Simulation summary

compound	method	shortest interfacial contact distance [Å]	interface dipole potential [eV]
tetragonal TiAl(110) deposited on tetragonal CdSnAs₂(100)	r2SCAN+rVV10	2.46	-0.31